Calculated properties

At the r2SCAN level, IrO4Rh [#31] shows a calculated energy band gap of 0.00 eV.
At the HSE06, on the structure from r2SCAN, of the electrons alone, at long wavelengths level, BBaHO3 [#14] shows a refractive index from the HSE06 hybrid functional of 1.698 and a HSE06 birefringence of 0.128.
At the PBEsol level, LuAg [Pm-3m] shows a calculated energy band gap of 0.00 eV. In experiments on LuAg (Pm-3m), the band gap is 0 eV (B2 (CsCl type), a metal, no gap).
According to VASP (PBEsol with hybrid band edges), SnSe, doped with 10^18.95 cm⁻³ Na, grown at 495 °C with anion share 1 has a base-10 logarithm of the hole concentration per cm³ of 19.18, a log₁₀ of the charge carried by compensating defects in e per cm³ of 14.07, a log₁₀ solid solubility (cm⁻³) of 20.04 and a supersaturation of the dopant of -0.324 eV.
According to r2SCAN, AgRbSe [#129] has a cell volume per atom of 28.3 A^3/atom.
At the PBE level, schreibersite (Fe2NiP) shows a cell volume per atom of 11.0 A^3/atom.
At the r2SCAN level, PuVO4 [I41/amd] shows a net magnetization of 0.00 μB per atom.
At the r2SCAN level, CsHfLiSe3 [#63] shows an ε_∞ of 6.12, a lowest Γ-point optical vibrational wavenumber of 33 cm-1 and an ω_max(Γ) with LO–TO splitting of 455 cm-1.